Computed values

At the DFT (r2SCAN) level, Ag3Zn5Al3 [P3m1] shows a lowest principal value of ρ<sub>e</sub>-ph at 300 K from the r2SCAN functional of 8.74 uOhm cm, a resistivity ratio of the least conductive to the most conductive direction at the r2SCAN level of 1.23, a phonon-limited resistivity at 77 K from the Ziman formula (r2SCAN) of 1.64 uOhm cm, a phonon-limited temperature coefficient of resistivity α (r2SCAN, 300 K) of 0.364 % per K, a r2SCAN Drude scattering time τ at 300 K of 10.1 fs and a r2SCAN plasma frequency of 6.97 eV. According to DFT (r2SCAN), trigonal GaSnSr [P3m1] has a lowest principal value of ρ<sub>e</sub>-ph at 300 K from the r2SCAN functional of 76.91 uOhm cm, a resistivity ratio of the least conductive to the most conductive direction at the r2SCAN level of 1.11, a phonon-limited resistivity at 77 K from the Ziman formula (r2SCAN) of 17.91 uOhm cm, a phonon-limited temperature coefficient of resistivity α (r2SCAN, 300 K) of 0.340 % per K, a r2SCAN Drude scattering time τ at 300 K of 4.6 fs and a r2SCAN plasma frequency of 3.64 eV. At the DFT (r2SCAN) level, DyCu2Al3 [P6/mmm] shows a lowest principal value of ρ<sub>e</sub>-ph at 300 K from the r2SCAN functional of 14.43 uOhm cm, a resistivity ratio of the least conductive to the most conductive direction at the r2SCAN level of 1.05, a phonon contribution to the electrical resistivity at 77 K (Ziman formula) of 2.53 uOhm cm, a phonon-limited temperature coefficient of resistivity α (r2SCAN, 300 K) of 0.365 % per K, a r2SCAN Drude scattering time τ at 300 K of 16.0 fs and a r2SCAN plasma frequency of 4.54 eV.